Within r²SCAN+rVV10, C16H16N2S2 in P-1, no. 2 is found to have a unit cell volume of 736.6 Å³ and a number of formula units Z of 2.
Within optB88-vdW, MgZn5O6 in R3, no. 146 is found to have a unit cell volume (hexagonal axes) of 442.1 Å³, a number of formula units Z of 3 and a volume per atom of 12.28 Å³.
Within r2SCAN, Hf4NiGa in I422, no. 97 is found to have a unit cell volume (12 atoms) of 223.8 Å³.
Within r²SCAN+D3(BJ), Ta2WTeS5 in Cm, no. 8 is found to have a unit cell volume of 373.8 Å³ and a number of formula units Z of 2.
Li2CaAs in R3m, no. 160 was studied in r2SCAN, where its unit cell volume (hexagonal axes) equals 254.0 Å³ and its number of formula units Z equals 3.
Within r²SCAN+U, LiCoSbO4 in Imma, no. 74 is found to have a unit cell volume (Z = 4) of 310.8 Å³ and a volume per atom of 11.10 Å³.
TiAg in P4/mmm was studied in PET-OMAD-S (machine-learned potential), where its unit cell volume equals 32.46 Å³, its number of formula units Z equals 1 and its volume per atom equals 16.23 Å³.
TiHfCSi in R3m, no. 160 was studied in PBEsol, where its unit cell volume (hexagonal axes, 12 atoms) equals 168.3 Å³.
Within r2SCAN, Li3Au2Tl in P4/mmm, no. 123 is found to have a unit cell volume of 99.42 Å³ and a number of formula units Z of 1.
Zn4SiGeO8 in I-4, no. 82 was studied in rigid-ion Morse (force field), where its unit cell volume equals 327.7 Å³, its number of formula units Z equals 2 and its volume per atom equals 11.70 Å³.
ZrCdGa2 in P4/mmm, no. 123 was studied in SevenNet-l3i5 (machine-learned potential), where its unit cell volume equals 74.41 Å³ and its number of atoms in the cell equals 4.
MgNi2Ga in Fm-3m, no. 225 was studied in r2SCAN, where its unit cell volume (Z = 4) equals 200.2 Å³.
SrZrO3 in P4/mbm was studied in LDA, where its unit cell volume equals 134.5 Å³ and its number of atoms in the cell equals 10.
InGe in F-43m, no. 216 was studied in r²SCAN+rVV10, where its unit cell volume (8 atoms) equals 229.0 Å³.
In4Al2N3Sb3 in P3m1, no. 156 was studied in PBEsol, where its unit cell volume (Z = 1) equals 242.4 Å³ and its volume per atom equals 20.20 Å³.
Pd4Pt in Fmmm, no. 69 was studied in PET-OMat-S (machine-learned potential), where its unit cell volume (20 atoms) equals 306.9 Å³.
PtCdIn in P4/nmm, no. 129 was studied in PET-OMat-S (machine-learned potential), where its unit cell volume equals 135.4 Å³ and its number of atoms in the cell equals 6.
Ba2ZnSeO6 in Fm-3m was studied in LDA, where its unit cell volume (40 atoms) equals 498.8 Å³.
Within r2SCAN, Y3Si5 in P-62c, no. 190 is found to have a unit cell volume of 321.4 Å³ and a number of formula units Z of 2.
Mg5Sn3(CN2)2N6 in R-3m, no. 166 was studied in r2SCAN, where its unit cell volume (hexagonal axes, 60 atoms) equals 657.6 Å³.
Within PBEsol, BeCu2ZrS4 in C2, no. 5 is found to have a unit cell volume (Z = 2) of 287.3 Å³.
MgSnP2O8 in C2/m, no. 12 was studied in MACE-MPA-0 (machine-learned potential), where its unit cell volume (24 atoms) equals 287.3 Å³.
KNa2P in Fm-3m, no. 225 was studied in r2SCAN, where its unit cell volume equals 369.0 Å³, its number of atoms in the cell equals 16 and its volume per atom equals 23.06 Å³.
MgV2O6 in P-31m, no. 162 was studied in r²SCAN+rVV10, where its unit cell volume (Z = 1) equals 90.17 Å³.